TlCu2SnF8 (P-1), 119Sn Mössbauer spectrum by r2SCAN meta-GGA -> isomer shift (IS) at the Sn site relative to CaSnO<sub>3</sub> or SnO<sub>2</sub> -0.17 mm/s, electric quadrupole splitting at the tin nucleus 0.33 mm/s, V<sub>zz</sub>(Sn) -3.80 ×10²¹ V/m², asymmetry parameter η of the Sn EFG tensor 0.62
vanadium(IV) telluride (VTe<sub>2</sub>) (P-3m1), sheared by +1.2% between the [1-100] and [0001] axes by PBEsol+DMFT -> largest long-lived d-shell local moment in the paramagnetic state 1.215 μ_B, largest unscreened (instantaneous) d-shell local moment 2.202 μ_B, m*/m<sub>band</sub> 2.193
LaRhCuGa2 (I-4m2) by r2SCAN meta-GGA -> volume-normalized absorption cross section of a small nanosphere in water (400–700 nm) 24 μm²/μm³, volume-normalized absorption cross section of a small nanosphere in water (700–1350 nm) 6.3 μm²/μm³
MgBi2O4 (C2/m) by HSE06 hybrid DFT -> theoretical minimum direct band gap 3.309 eV
SnCo<sub>4</sub>Se<sub>8</sub> (F-43m) by r2SCAN meta-GGA -> Pugh's ratio B/G 2.14, longitudinal wave speed c<sub>L</sub> 4.27 km s⁻¹, transverse speed of sound 2.29 km s⁻¹, mean sound velocity v<sub>m</sub> 2.56 km s⁻¹, Debye temperature T<sub>D</sub> 276 K, κ<sub>min</sub> 0.65 W m-1 K-1
Rh<sub>2</sub>Nb<sub>4</sub>Ta<sub>5</sub> (C2/m) by r2SCAN meta-GGA -> V<sub>zz</sub>(Rh) -7.13 ×10²¹ V/m², asymmetry parameter η of the Rh EFG tensor 0.54
Fe2NbTe3 (P21/m) by r2SCAN+rVV10 -> total DOS at the Fermi energy calculated with SOC 0.21 per eV per atom
Ce<sub>2</sub>Cs<sub>2</sub>Se<sub>5</sub> (Cmce) by r2SCAN+rVV10 -> mean energy of the filled selenium 4p states measured from the valence band edge -1.84 eV